First-principles data

tetragonal CaHf₂Pt₂ (I4/mmm) | r2SCAN | unit cell volume 226.1 Å³ | number of formula units Z 2
monoclinic BiCrI₆ (C2) | rVV10 | unit cell volume 627.7 Å³ | number of atoms in the cell 16